Task: estimate the PBEsol+DMFT result for cubic La<sub>3</sub>RuSb (Pm-3m).
Answer: largest long-lived d-shell local moment in the paramagnetic state 0.000 Bohr magnetons, instantaneous d-shell moment (maximum over sites) 1.439 Bohr magnetons and quasi-particle mass in units of the bare band mass 1.013

Task: estimate the r2SCAN result for Sc4In (I4/mmm).
Answer: interband contribution to ε<sub>2</sub> at 0.5 eV 68, interband contribution to ε<sub>2</sub> at 0.75 eV 42, interband contribution to ε<sub>2</sub> at 1 eV 28, interband contribution to ε<sub>2</sub> at 1.25 eV 22, interband contribution to ε<sub>2</sub> at 1.5 eV 19 and interband contribution to ε<sub>2</sub> at 2 eV 14

Q: What does r²SCAN+rVV10 with HSE06 band edges give for Mg on In's site in MgInAlTe4 (I-4) (remark: further charges may be stable)?
A: The zero-phonon line (ZPL) for electron capture at q = 0 is 1.72 eV, the Franck–Condon relaxation energy on electron trapping by the 0 charge state is 0.45 eV, the average phonon energy for electron capture in charge state 0 is 20 meV, the lower bound to the Huang-Rhys S factor for electron capture at a centre in charge state 0 is 21.8, the classical CC-diagram barrier to nonradiative electron trapping by a defect of charge 0 is 0.91 eV and the peak emission energy E<sub>em</sub> for electron capture at charge 0 (if radiative) is 1.28 eV.

Task: estimate the r²SCAN+U result for monoclinic O<sub>7</sub>P<sub>2</sub>RbTi (P2<sub>1</sub>/c).
Answer: magnetic moment at the Ti site 0.71 Bohr magnetons

Q: What does r2SCAN give for the (312) facet of tetragonal Mo<sub>2</sub>Si (I4/mcm)?
A: The electron work function is 4.47 eV.

Task: estimate the r2SCAN result for C16 copper dialuminide (at T = 300 K).
Answer: phonon frequency below which 50% of the heat is carried 72 cm^-1 and phonon frequency below which 90% of the heat is carried 193 cm^-1

Task: estimate the r2SCAN result for orthorhombic Au<sub>2</sub>GeSrZn (Imm2).
Answer: mean Bader charge on strontium atoms 1.47 e, mean Bader charge on gold atoms -0.77 e, mean Bader charge on zinc atoms 0.24 e and mean Bader charge on germanium atoms -0.17 e

Q: What does r2SCAN give for monoclinic In<sub>2</sub>Pd<sub>4</sub>Y<sub>3</sub> (C2/m)?
A: The In-site V<sub>zz</sub> is 16.4 ×10²¹ V/m², the indium electric field gradient (EFG) asymmetry parameter is 0.06, the magnitude of C<sub>Q</sub>(In) is 307 MHz and the highest In NQR frequency is 51.1 MHz.

Q: What does r²SCAN+U give for trigonal Ca<sub>2</sub>F<sub>6</sub>Ti (P-3m1)?
A: The enthalpy of formation is -3.95 eV/atom.

Q: What does BLYP give for YBCO (Ba2YCu3O7) (remark: the same as without the splitting, since it is a metal in BLYP)?
A: The highest vibrational frequency at Γ including longitudinal-transverse optical splitting is 528 cm^-1.

Q: What does r2SCAN give for Ti3Ga2N (P4132)?
A: The lightness (L*) is 76, the CIE 1976 a* coordinate is -3, the color parameter b* is 2 and the chroma (C*<sub>ab</sub>) is 4.

Q: What does r²SCAN+rVV10 give for ZnGaAlTe4 (I-4)?
A: The mean phonon frequency ⟨ω⟩ for Zn atoms is 135 cm^-1, the mean phonon frequency ⟨ω⟩ for Ga atoms is 163 cm^-1, the mean phonon frequency ⟨ω⟩ for Al atoms is 282 cm^-1 and the mean phonon frequency ⟨ω⟩ for Te atoms is 107 cm^-1.

Task: estimate the r²SCAN+rVV10 result for the (01-1) facet of triclinic CuC<sub>2</sub>NH<sub>2</sub>Br (P-1) (H-terminated, with Br beneath).
Answer: Δz of surface H (positive away from the slab center) 0.03 angstrom

Q: What does r2SCAN give for orthorhombic Al<sub>5</sub>Rh<sub>2</sub>Sr (Immm)?
A: The ω<sub>p</sub> is 4.89 eV, the square root of the mean-square Fermi velocity is 6.32 ×10⁵ m/s, the resistivity–mean free path product (ρλ) is 13.4 ×10⁻¹⁶ Ω m², the minimum plasma frequency is 4.02 eV, the largest principal plasma frequency is 5.77 eV and the resistivity–mean free path product along the best axis is 9.77 ×10⁻¹⁶ Ω m².

Task: estimate the r2SCAN result for cubic CoRuSiV (F-43m).
Answer: net magnetic moment μ 0.50 Bohr magnetons per atom

Q: What does r²SCAN + spin-orbit coupling give for antifluorite lithium sulfide (Fm-3m)?
A: The valence-band spin-orbit splitting Δ<sub>SO</sub> is 0.082 eV, the valence-band spin splitting is 0.00 meV, the linear spin-splitting coefficient for holes is 0.00 eV Å, the spin splitting of the conduction band is 0.00 meV and the CB spin-splitting coefficient α is 0.00 eV Å.

Task: estimate the r2SCAN result for tetragonal GaHfPt<sub>4</sub>Zn<sub>2</sub> (P4/mmm).
Answer: lightness (L*) 76, CIE 1976 a* coordinate -2, color parameter b* 2 and chroma (C*<sub>ab</sub>) 3

Task: estimate the r²SCAN+rVV10 result for tetragonal Ag<sub>2</sub>AlBaTe<sub>4</sub> (I-42m).
Answer: silver 4d density of states at the Fermi energy per eV per silver atom 0.24, barium 5d density of states at the Fermi energy per eV per barium atom 0.095, aluminum 3p density of states at the Fermi energy per eV per aluminum atom 0.067, tellurium 5s density of states at the Fermi energy per eV per tellurium atom 0.013 and tellurium 5p density of states at the Fermi energy per eV per tellurium atom 0.59

Q: What does r2SCAN give for Cd2P3Cl (C2/c)?
A: The n-type DOS effective mass is 0.60 mₑ, the 300 K effective density of conduction-band states N<sub>C</sub> is 1.2e+19 per cm³, the gap to the next-higher conduction band is 1.07 eV, the hole mass is 0.59 mₑ, the hole density-of-states effective mass is 0.90 mₑ and the effective density of states at the valence band edge at 300 K is 2.2e+19 per cm³.

Q: What does PBEsol give for a (001) film of LiYbO2 (about 7 Å thick, with Er for the outermost Yb) (remark: 4f levels left out)?
A: The E<sub>vac</sub> − E<sub>CBM</sub> is 3.18 eV.

Q: What does r²SCAN shifted to the HSE06 gap give for monoclinic Re<sub>3</sub>S<sub>6</sub>Tl<sub>2</sub> (C2/c)?
A: The theoretical excess of the optical onset over the energy gap is 0.22 eV, the direct absorption edge (α = 10 μm⁻¹) is 2.38 eV, the direct-transition absorption coefficient α(589 nm) is 1.2 per μm and the ideal solar cell efficiency η (thickness L = 0.5 μm, direct absorption) is 18.4 %.

Q: What does r2SCAN give for Ta3Ru (Cmcm)?
A: The theoretical fundamental gap including spin–orbit effects is 0.00 eV.

Q: What does r2SCAN give for monoclinic Ca<sub>2</sub>PdSi (P2<sub>1</sub>/m)?
A: The Pd-site V<sub>zz</sub> is -20.0 ×10²¹ V/m², the palladium electric field gradient (EFG) asymmetry parameter is 0.13, the magnitude of C<sub>Q</sub>(Pd) is 320 MHz, the highest Pd NQR frequency is 95.5 MHz, the Si-site V<sub>zz</sub> is -1.72 ×10²¹ V/m² and the silicon electric field gradient (EFG) asymmetry parameter is 0.81.

Q: What does r2SCAN give for Ta2Ni3Zn (P63/mmc)?
A: The theoretical E<sub>g</sub> is 0.00 eV.